r2SCAN+rVV10 with HSE06 band edges run on monoclinic AlGa₃N₄(010) [wurtzite (11-20)]/tetragonal AlGaAs₂(100) [zincblende (110)] heterojunction finished: valence band offset E_v(AlGa₃N₄) − E_v(AlGaAs₂) = -1.62 eV, conduction band offset E_c(AlGa₃N₄) − E_c(AlGaAs₂) = 0.36 eV
r2SCAN+rVV10 with HSE06 band edges run on tetragonal K₂HgO₂(001)/hexagonal ZnO(11-20) heterojunction finished: valence band offset E_v(K₂HgO₂) − E_v(ZnO) = -1.25 eV, conduction band offset E_c(K₂HgO₂) − E_c(ZnO) = -0.484 eV
r2SCAN+rVV10 with HSE06 band edges run on InSe(0001) (P6₃/mmc)/rhombohedral NaInSe₂(01-12) heterojunction finished: valence band offset E_v(InSe) − E_v(NaInSe₂) = 0.833 eV, conduction band offset E_c(InSe) − E_c(NaInSe₂) = 0.174 eV
r2SCAN+rVV10 with HSE06 band edges run on cubic PbTiO₃(110)/tetragonal CuGaS₂(101) heterojunction finished: valence band offset E_v(PbTiO₃) − E_v(CuGaS₂) = -1.43 eV, conduction band offset E_c(PbTiO₃) − E_c(CuGaS₂) = -0.911 eV
r2SCAN+rVV10 with HSE06 band edges run on brownmillerite Ba₂In₂O₅(100)/kesterite Cu₂ZnGeTe₄(001) heterojunction finished: valence band offset E_v(Ba₂In₂O₅) − E_v(Cu₂ZnGeTe₄) = -1.40 eV, conduction band offset E_c(Ba₂In₂O₅) − E_c(Cu₂ZnGeTe₄) = 0.390 eV
r2SCAN+rVV10 with HSE06 band edges run on orthorhombic La₃TaO₇(001)/zinc-blende AlSb(110) heterojunction finished: valence band offset E_v(La₃TaO₇) − E_v(AlSb) = -3.59 eV, conduction band offset E_c(La₃TaO₇) − E_c(AlSb) = -0.22 eV
r2SCAN+rVV10 with HSE06 band edges run on cubic CsCl(100)/emplectite BiCuS₂(001) heterojunction finished: valence band offset E_v(CsCl) − E_v(BiCuS₂) = -2.75 eV, conduction band offset E_c(CsCl) − E_c(BiCuS₂) = 2.64 eV
r2SCAN+rVV10 with HSE06 band edges run on Pnma SnS(100) on Fm-3m MgO(100) finished: valence band offset E_v(SnS) − E_v(MgO) = 1.79 eV, conduction band offset E_c(SnS) − E_c(MgO) = -3.67 eV